Calculated properties

compound & method & G-modulus [GPa] & Young's modulus [GPa] & ν & density [g cm⁻³] & B [GPa] & A^U \\
\hline
orthorhombic perovskite GaHoO$_3$ & DFT (r2SCAN) & 96.4 & 250 & 0.30 & 8.66 & 206 & 0.17 \\